First-principles data

GaBP2 [P-4m2] | optB88-vdW | hole eff. mass (directional harmonic avg.): 0.249 m_0 | G_VRH: 81.85 GPa | Young's modulus (Voigt–Reuss–Hill average): 196.2 GPa | elastic stiffness c11: 222.2 GPa | elastic stiffness c12: 29.97 GPa